Calculated properties

When CaHg2Tl in P4/mmm is calculated with r2SCAN, the magnetic moment is 0.00 μB per formula unit.
When Ag3Mo3O9(AsO4) in R-3m is calculated with HSE06, the magnetic moment is 0.00 μB per formula unit.
When O6UV2 in P-31m, No. 162 is calculated with r2SCAN, the magnetic moment is 4.00 μB per formula unit.
When CoNi3 in I4/mmm, No. 139 is calculated with LDA, the magnetic moment is 3.48 μB per formula unit.
We ran r2SCAN on CoHf2Mn in P4/mmm, No. 123 and found that its magnetic moment is 0.00 μB per formula unit.
When AlCaGeLaO6 in R3, No. 146 is calculated with r2SCAN, the magnetic moment is 0.00 μB per formula unit.
When Mo2Ti6Zn in C2/m, No. 12 is calculated with r2SCAN, the magnetic moment is 3.34 μB per formula unit.
When SrNb2O4 in Pbcm is calculated with r2SCANh, the magnetic moment is 0.00 μB per formula unit.
We ran r2SCAN+D4 on BiFTe in P3m1, No. 156 and found that its magnetic moment is 0.00 μB per formula unit.
When Co2MnPd5 in Pm, No. 6 is calculated with PBEsol (remark: another spin order may be lower), the magnetic moment is 9.00 μB per formula unit.
When CdMgO2 in R-3m, No. 166 is calculated with r2SCAN, the magnetic moment is 0.00 μB per formula unit.
When SrTi3O6 in P4/mmm is calculated with vdW-DF-cx (remark: another spin order may be lower), the magnetic moment is 1.87 μB per formula unit.